Simulation summary

Within rev-vdW-DF2, hexagonal AlBN2 (#187) is found to have a unit cell volume of 49.42 Å³, a number of formula units Z of 1 and a volume per atom of 12.35 Å³.
Within GGA-PBE, HfSnTe2Se2 (C2) is found to have a unit-cell volume of 460.7 Å³, a number of atoms in the cell of 12 and a volume per atom of 38.40 Å³.
tetragonal Mg2Lu2Zr (#139) was studied in r2SCAN+SOC, where its cell volume V equals 251.4 Å³ and its number of formula units Z equals 2.
Within GGA-PBE, monoclinic CsYNi4As4 (#12) is found to have a volume of the unit cell of 429.0 Å³ and a number of formula units Z of 2.
tetragonal CsKH2Br4 (#97) was studied in r2SCAN+SOC, where its volume of the conventional unit cell equals 511.1 Å³ and its number of formula units Z equals 2.
Within GGA-PBEsol, tetragonal Au2ZnSiSe4 (#82) is found to have a unit cell volume (Z = 2) of 372.6 Å³ and a volume per atom of 23.29 Å³.
GeS2 (P42/nmc) was studied in r2SCAN+D4, where its conventional cell volume (Z = 8) equals 555.1 Å³.
tetragonal Hf2SiAs3 (#115) was studied in r²SCAN, where its volume of the unit cell (6 atoms) equals 108.5 Å³.
orthorhombic SnAs3 (#25) was studied in PBEsol+D3(BJ), where its unit cell volume equals 84.25 Å³ and its number of atoms in the cell equals 4.
Within r²SCAN, cubic Ba2TiSnO6 (#225) is found to have a cell volume (Z = 4) of 536.2 Å³.
Within r2SCAN+rVV10, monoclinic BiSb9 (#8) is found to have a unit cell volume of 625.0 Å³, a number of atoms in the cell of 20 and a volume per atom of 31.25 Å³.
monoclinic Ni3Mo8N12 (#12) was studied in r²SCAN, where its unit-cell volume equals 458.6 Å³ and its number of atoms in the cell equals 46.